Computed values

Compound; Symmetry; Functional; Remark; top zone-centre optical mode [cm^-1]
KSnAs; P63mc; PBEsol; without LO-TO splitting; 216